First-principles data

Mg₂Pd₂Si₃ (space group C2/m) by r2SCAN → magnitude of the Pd quadrupole coupling constant 42.1 MHz, highest nuclear quadrupole resonance frequency of palladium 12.4 MHz